Calculated properties

Crystal & Symmetry & Method & Result \\
\hline
C3 O9 Rb2 Sr2 & I2$_1$3 & r2SCAN meta-GGA & nearest-neighbour bond length d(C–O) 1.28 Å; nearest-neighbour bond length d(Sr–O) 2.58 Å; nearest-neighbour bond length d(Rb–O) 2.89 Å \\
Ba3YSn2O9 & P-3m1 & r2SCAN meta-GGA & nearest-neighbour bond length d(Sn–O) 2.03 Å; nearest-neighbour bond length d(Y–O) 2.21 Å; nearest-neighbour bond length d(Ba–O) 2.96 Å \\